Q: What does r²SCAN give for tetragonal BaMg2IrIn (P4/mmm, no. 123)?
A: The maximum ρλ over the transport axes is 29.7 ×10⁻¹⁶ Ω m² and the spin polarisation of the current is 14 %.

Task: estimate the r2SCAN+rVV10 result for rhombohedral CaCu (R-3m, no. 166).
Answer: maximum ρλ over the transport axes 15.6 ×10⁻¹⁶ Ω m²